Calculations on Sn4Ag3Co5Zr4 in P-43m, #215 with HSE06 (remark: doubtful; another spin order may be lower) yield a total spin moment of 7.99 μB/formula unit.

Calculations on GaPd2Mg in P6_3/mmc, #194 with r2SCAN yield a total spin moment per formula unit of 0.00 μB.

With r2SCAN, we obtain for In6Hg3Ir2Li in P6/mmm, #191 a total magnetic moment of 0.00 μB/formula unit.

Calculations on MoO (molybdenum monoxide) in R-3m, #166 with r2SCAN yield a net magnetic moment of 0.00 μB per formula unit.

With r2SCAN, we obtain for Co8NbHf2Sc in R3m, #160 a net moment of 8.55 μB per formula unit.

With r2SCAN, we obtain for HgNa2Te in Fm-3m, #225 a total magnetic moment of 0.00 μB/formula unit.

With r²SCAN+rVV10, we obtain for Cd(H2PO2)2 (cadmium hypophosphite) in C2/c, #15 a total spin moment of 0.00 μB per formula unit.

Calculations on FeTe4 in C2/m, #12 with r²SCAN+rVV10 yield a magnetic moment of 1.98 μB/formula unit.

With r2SCAN, we obtain for Sc4Y3NaSi3Te in P4/nmm, #129 (remark: the magnetic order is undecided) a net moment per formula unit of 3.26 μB.

Calculations on In2NaRbTe4 in P4/nbm, #125 with r2SCAN yield a total magnetic moment per formula unit of 0.00 μB.

Calculations on Fe2Pt6CuAg in Cm with WC (remark: another spin order may be lower) yield a net magnetic moment of 7.76 μB per formula unit.

Calculations on V2Ba3O7 in I4/mmm, #139 with r2SCAN (remark: the magnetic order is undecided) yield a total magnetic moment of 2.00 μB/formula unit.

Calculations on Co3La2 in Cmce, #64 with PBE (remark: other calculations of this phase find no net moment) yield a magnetic moment of 1.98 μB per formula unit.

With revPBE, we obtain for FeCo2Te4 in C2/m (remark: another spin order may be lower) a net moment of 1.67 μB/formula unit.

With PBE+U, we obtain for ZnFe11O16 in P-4m2, #115 (remark: another spin order may be lower) a magnetic moment of 52.00 μB per formula unit.

With LAK, we obtain for MnRh2Ti in Fm-3m a magnetic moment per formula unit of 4.91 μB.

Calculations on MnCd5Cl12 in C2/m, #12 with r²SCAN+U+rVV10 yield a magnetic moment of 5.00 μB per formula unit.

With PBEsol, we obtain for GaInCr4 in P4/nmm, #129 (remark: doubtful) a net moment of 0.31 μB/formula unit.

Calculations on Mo2CrTlO8 in P-3m1, #164 with r2SCAN (remark: other calculations of this phase find no net moment) yield a total spin moment of 2.99 μB per formula unit.

Calculations on MgGeV2O8 in P1, #1 with HSE06 yield a net magnetic moment per formula unit of 0.00 μB.

Calculations on Ga4SiS8 in F-43m, #216 with r²SCAN+rVV10 yield a magnetic moment per formula unit of 0.00 μB.

Calculations on MoNbTi3Ge3 in P4mm, #99 with r2SCAN (remark: another spin order may be lower) yield a net magnetic moment of 1.70 μB per formula unit.

With PBE, we obtain for Na2Be5As4 in Imm2 a total spin moment of 0.00 μB per formula unit.

Calculations on MgCs2Ge4 in F-43m, #216 with r2SCAN yield a net magnetic moment per formula unit of 0.00 μB.